Compound & Symmetry & Theory & Result \\
\hline
monoclinic HfZrTi2Si4 & Pm, monoclinic & PET-OMat-S (machine-learned potential) & volume of the conventional unit cell 129.7 Å³; number of formula units Z 1 \\
tetragonal AgLaO2 & I41/amd, tetragonal & DFT-PBE & unit cell volume 273.0 Å³; number of atoms in the cell 16 \\